Simulation summary

compound  system  theory  binding energy (positive if they attract) (Cl_O(+1) + Li_Ga(0) → Cl_O–Li_Ga(+1)) [eV]  binding energy (positive if they attract) (Cl_O(+1) + Li_Ga(-1) → Cl_O–Li_Ga(0)) [eV]  binding energy (positive if they attract) (Cl_O(+1) + Li_Ga(-2) → Cl_O–Li_Ga(-1)) [eV]
beta-gallium(III) oxide  defect pair of a Cl dopant on an O site and a Li dopant on a Ga site  r²SCAN  1.28  1.58  1.84